Simulation summary

Within r2SCAN meta-GGA, monoclinic Ni5Pt2 [C2/m, No. 12] is found to have a shear modulus of 90.0 GPa, a Young's modulus of 238 GPa, a Poisson ratio of 0.32, a density of 13.4 g/cm³, a hydrostatic bulk modulus of 224 GPa and a universal anisotropy index of 0.57.

Within r²SCAN+rVV10, K2Ba3Cu2Sb2S10 [C2/m] is found to have an electron effective mass of 0.94 m_e.

hexagonal SrPdP [P-6m2, No. 187] was studied in r2SCAN meta-GGA, where its mean Bader charge (Sr) equals 1.44 e, its mean Bader charge (Pd) equals -0.55 e and its mean Bader charge (P) equals -0.88 e.

BaAuBi [P63/mmc] was studied in r²SCAN+rVV10, where its plasma frequency equals 1.21 eV, its rms Fermi velocity equals 6.51 ×10⁵ m/s, its resistivity times mean free path equals 239 ×10⁻¹⁶ Ω m², its lowest plasma frequency equals 0.53 eV, its highest plasma frequency equals 1.43 eV and its resistivity times mean free path along best axis equals 176 ×10⁻¹⁶ Ω m².

K2NiF4-type Ca2SiO4 ([001]–[100] shear strain: +3%) was studied in MACE-MPA-0 (machine-learned potential), where its lowest optical phonon at the zone centre (negative if imaginary) equals 180.8 cm⁻¹.

Within HSE06 with spin–orbit coupling, electrons in Sr3Al2Ge2 [Immm] is found to have a Seebeck coefficient at 900 K (doping 1e+18 per cm³) of -6 μV/K, a Seebeck coefficient at 900 K (doping 1e+19 per cm³) of -6 μV/K, a Seebeck coefficient at 900 K (doping 1e+20 per cm³) of -6 μV/K and a Seebeck coefficient at 900 K (doping 1e+21 per cm³) of -4 μV/K.

Sr5Au2N2 [C2/m] was studied in r²SCAN+rVV10, where its electrons per atom (filled shells, Au 5d) equals 9.9, its band centre from the Fermi level (filled shells, Au 5d) equals -4.62 eV, its electrons per atom (filled shells, N 2p) equals 4.8 and its band centre from the Fermi level (filled shells, N 2p) equals -1.28 eV.

tetragonal Sc2Mg2Pd [I4/mmm, No. 139] was studied in r2SCAN meta-GGA, where its mean Bader charge (Sc) equals 1.33 e, its mean Bader charge (Mg) equals -0.27 e and its mean Bader charge (Pd) equals -2.13 e.